Calculated properties

HSE run on tetragonal Cs₂ZnCl₄F (space group P4/mmm, No. 123) (remark: doubtful: the cell and its end members may not have kept one structure) finished: E_mix (ref. Cs₂ZnF₅ and Cs₂ZnCl₅, both P4/mmm) = 7.443 meV/atom